First-principles data

Task: estimate the r²SCAN+rVV10 result for amorphous silicon aluminum oxynitride (Si$_{0.76}$Al$_{0.24}$O$_{0.629}$N$_{0.834}$) (remark: a learned potential made the glass).
Answer: density 2.90 g/cm³

Q: What does DFT-r2SCAN give for Be2CON2 (Pmn21)?
A: The density is 2.84 g/cm³, the energy above competing phases is 22 meV/atom and the cohesive energy is 5.97 eV/atom.

Q: What does DFT-r2SCAN give for orthorhombic Sc$_{3}$GeSe$_{2}$ (Immm, no. 71)?
A: The density is 4.90 g/cm³, the energy above competing phases is -19 meV/atom, the cohesive energy is 5.11 eV/atom and the states at Fermi level is 0.31 per eV per atom.

Task: estimate the DFT-r2SCAN result for tetragonal Hf$_{2}$Co (I4/mcm, no. 140).
Answer: density 12.94 g/cm³, mean distance to the nearest neighbour 2.676 Å, lattice constant a 6.222 Å, lattice constant c 5.514 Å and mean distance from the Hf site to its 15 nearest neighbours 3.131 Å